1. Nb4GePN2 (P-6m2): PBEsol+DMFT electronic heat capacity coefficient γ 9.592 mJ/(mol K²)
2. Hf3MoW2N6 (R32): PBEsol+DMFT electronic heat capacity coefficient γ 13.04 mJ/(mol K²)
3. W2VS4Te2 (P3m1): PBEsol+DMFT electronic heat capacity coefficient γ 35.325 mJ/(mol K²)
4. Ni<sub>2</sub>GeS<sub>4</sub> (Fd-3m, #227), +1.5% biaxial strain parallel to (001): PBEsol+DMFT electronic heat capacity coefficient γ 25.536 mJ/(mol K²)
5. IrNi6Cu (P4/mmm): PBEsol+DMFT electronic heat capacity coefficient γ 42.024 mJ/(mol K²)
6. TaIrCo6 (P4/mmm): PBEsol+DMFT electronic heat capacity coefficient γ 59.552 mJ/(mol K²)
7. Nb<sub>2</sub>CrMn(1 1 0) surface (Fm-3m, #225), 4.3-Å-thick slab: PBEsol+DMFT electronic heat capacity coefficient γ 44.36 mJ/(mol K²)
8. CoNiCu (P4mm, #99): PBEsol+DMFT electronic heat capacity coefficient γ 58.47 mJ/(mol K²)
9. TaNb<sub>4</sub>CN<sub>4</sub>(1 1 0) surface (I4mm, #107), 6.6-Å-thick slab: PBEsol+DMFT electronic heat capacity coefficient γ 11.66 mJ/(mol K²)
10. NbMoCo<sub>6</sub> (P4/mmm, #123): PBEsol+DMFT electronic heat capacity coefficient γ 56.960 mJ/(mol K²)
11. PdNi<sub>2</sub>Al (P4/mmm, #123): PBEsol+DMFT electronic heat capacity coefficient γ 22.040 mJ/(mol K²)
12. MgZrNi<sub>2</sub> (Amm2, #38): PBEsol+DMFT electronic heat capacity coefficient γ 7.160 mJ/(mol K²)
13. Zr<sub>3</sub>Ru<sub>3</sub>GeSi<sub>2</sub> (P-62m, #189): PBEsol+DMFT electronic heat capacity coefficient γ 11.052 mJ/(mol K²)
14. Mo3Rh2Ni (P-6m2): PBEsol+DMFT electronic heat capacity coefficient γ 18.570 mJ/(mol K²)
15. CoRh2Se2O2 (Imma): PBEsol+DMFT electronic heat capacity coefficient γ 35.140 mJ/(mol K²)
16. TiTe (P-6m2, #187): PBEsol+DMFT electronic heat capacity coefficient γ 1.414 mJ/(mol K²)